At the DFT-r2SCAN level, Be2SeS (space group P-4m2) (at 300 K) shows a lattice thermal conductivity κL of an individual 100 nm crystallite along the a axis of 32 W m-1 K-1, a b-axis κph within one 100 nm crystallite of 32 W m-1 K-1 and a κL along c in a single 100 nm grain of 18 W m-1 K-1. At the MACE-MPA-0 (machine-learned potential) level, Nb3Co4Al (space group P4/mmm) shows an atomic volume of 14 Å^3/atom. According to DFT-PBEsol, the (010) surface of Hf3NbCN2 (space group Imm2) (11.3 Å slab) has a surface energy of 1.7 J/m². At the r2SCAN+rVV10 level, Ga2CrTe4 (space group P-3m1) (remark: metallic, and in good metals electrons carry most of the heat) shows a longitudinal wave speed cL of 2.91 km/s, a shear sound velocity of 1.44 km/s, a mean sound velocity vm of 1.61 km/s, a TD of 155 K and a κL,min of 0.34 W m-1 K-1. At the r2SCAN+U level, RbPb2NpBr8 (space group P2/m) shows a saturation magnetization of 0.10 T. At the DFT-r2SCAN level, L21 HoAu2In shows a Tc for a Coulomb pseudopotential of 0.10 with 4f moments neglected of 2.1 K and a Tc for a Coulomb pseudopotential of 0.16 with 4f moments neglected of 1.0 K. At the r2SCAN with HSE06 band edges level, Zn vacancy in ZnAs2 (space group P21/c) (site 4e at 0.08 0.25 0.39, in the growth that favours it most) (remark: further charges may be stable) shows an E_form (EF at midgap) of 1.23 eV. At the DFT-r2SCAN level, ScFeNiP2 (space group I-4m2) (remark: metallic, and in good metals electrons carry most of the heat) shows a Pugh's ductility index (B/G) of 1.71, a longitudinal wave speed cL of 7.09 km/s, a shear sound velocity of 4.06 km/s, a mean sound velocity vm of 4.51 km/s, a TD of 572 K and a κL,min of 1.5 W m-1 K-1. At the r2SCAN+rVV10 level, CsYIn2Cl6 (space group R3) shows a calculated smallest direct gap of 3.89 eV. At the DFT-r2SCAN level, YMg2Au3 (space group P-3m1) shows a C11 of 142 GPa, a C12 of 64.8 GPa, a C13 of 69.9 GPa, a C33 of 90.5 GPa, a C44 of 30.8 GPa and a C14 of 12.3 GPa. According to DFT-r2SCAN, LiAg3Ru2O6 (space group C2/m) has a Vzz(Li) of -0.05 ×10²¹ V/m², an EFG asymmetry parameter η at the Li site of 0.09, a modulus of the lithium nuclear quadrupole coupling e²Qq/h of 0.047 MHz, a highest ν_NQR(Li) of 0.023 MHz, a Vzz(Ru) of -13.3 ×10²¹ V/m² and an EFG asymmetry parameter η at the Ru site of 0.03. At the DFT-r2SCAN level, Ca2BaTe3 (space group P-3m1) shows a wavenumber of the lowest-lying optical phonon at the Brillouin zone centre (negative if imaginary) of 62.28 cm^-1, a direction-averaged lattice contribution to the thermal conductivity at 300 K of 3.712 W m-1 K-1, a lattice thermal conductivity perpendicular to the c axis at 300 K of 3.630 W m-1 K-1, a κph ∥ c at 300 K of 3.875 W m-1 K-1 and an average lattice thermal conductivity of the isotopically pure crystal at 300 K of 3.808 W m-1 K-1. At the DFT-r2SCAN level, Ti5Re4Al (space group P4/mmm) shows a net spin moment of 0.0 Bohr magnetons per atom. According to r2SCAN with HSE06 band edges, Vac(H) in Li2(OH)I (space group Pnma) has a number of unpaired electrons per defect of charge +1 of 0.00, a number of unpaired electrons per defect of charge 0 of 1 and a number of unpaired electrons per defect of charge -1 of 0.00. At the DFT-r2SCAN level, Y2IrSn4 (space group Amm2) shows an unscreened intraband plasma energy of 3.62 eV, a lowest principal unscreened plasma frequency of 2.40 eV, a lowest plasmon energy ħω_pl of 13.75 eV, an absorptance averaged over the solar spectrum in the opaque limit of 46 %, a visible transmittance T_vis at a film thickness of 10 nm of 22 % and a width of the hyperbolic region of 0.00 eV. At the DFT-r2SCAN level, Y11Ni4In9 (space group Cmmm) shows a n(Y 4d) per atom summed over filled states of 2.1, a centre of gravity of the occupied Y 4d states with respect to the Fermi energy of -2.02 eV, a n(Ni 3d) per atom summed over filled states of 8.9, a centre of gravity of the occupied Ni 3d states with respect to the Fermi energy of -1.91 eV, a n(In 5s) per atom summed over filled states of 1.1 and a centre of gravity of the occupied In 5s states with respect to the Fermi energy of -5.92 eV. According to DFT-r2SCAN, Y7Cu3 (space group P63mc) has a first-neighbor distance r(Y–Cu) of 2.84 Å. At the r2SCAN+rVV10 shifted to the HSE06 gap level, Cs2Mn3Te4 (space group Ibam) shows a direct-transition absorption onset at α = 1 × 10⁴ cm⁻¹ of 2.97 eV, a calculated energy difference ΔE (absorption onset minus band gap) of 0.15 eV, a direct-transition absorption onset at α = 10 × 10⁴ cm⁻¹ of 3.37 eV, a direct optical absorption coefficient α at λ = 589 nm of 0.00 per μm and an ideal PCE at 0.5 μm absorber thickness (direct transitions only) of 4.8 %. According to r2SCAN+D3(BJ)-ATM, Al3BP3As (space group Pmm2) (remark: without LO-TO splitting) has a top zone-centre optical mode of 642 cm^-1. According to DFT-r2SCAN, MnSc2S4 (space group Fd-3m) (at a temperature of 300 K) has a median heat-carrier MFP of 120 nm, a median heat-carrier speed of 3.0 km/s and a median lifetime of the phonons responsible for heat conduction of 29 ps. At the PET-MAD-S 1.6 (machine-learned potential) level, Mg3Cu2Zn2P4 (space group P-3m1) shows a single-crystal elastic constant C44 of 13.59 GPa, a ν (Hill average) of 0.346, a longitudinal wave velocity of the polycrystalline aggregate of 5.422 km/s, an aggregate shear-wave velocity VS of 2.629 km/s and a Debye temperature from elastic constants of 347.4 K. At the PBEsol+DMFT level, NiGa2Se4 (space group I-4) shows a largest long-lived d-shell local moment in the paramagnetic state of 0.596 Bohr magnetons, a maximum equal-time d-shell moment of 1.086 Bohr magnetons and a quasiparticle mass enhancement of 1.715. According to DFT-r2SCAN, AgGaOS (space group P21/c) has a m*_DOS,e of 0.33 m0, a hole density-of-states effective mass of 5.97 m0, a minimum interband spacing to the next-higher band over near-edge electron states of 0.48 eV, an effective electron mass mn* in the direction of lowest mass of 0.23 m0, an effective electron mass mn* in the direction of largest mass of 0.43 m0 and a splitting between the spin-up and spin-down conduction band minima of 0.00 eV. According to DFT-r2SCAN, LaPdGa3Ge (space group I4mm) has an optical dielectric constant (real part, 633 nm) of 3.3 and an imaginary part of the dielectric constant at a wavelength of 633 nm of 22.